Computed values

perovskite rubidium manganese fluoride / r2SCANh (remark: in its own antiferromagnetic order) / net magnetization: 0.00 μ_B/atom
SrPrTc2O5N in C2 / r2SCAN (remark: 4f moments left out) / net magnetization: 0.00 μ_B/atom
cubic perovskite strontium germanate / HSE06 / net magnetization: 0.00 μ_B/atom
magnesium indium telluride (MgIn2Te4) in I-4, tetragonal / HSE06 / net magnetization: 0.00 μ_B/atom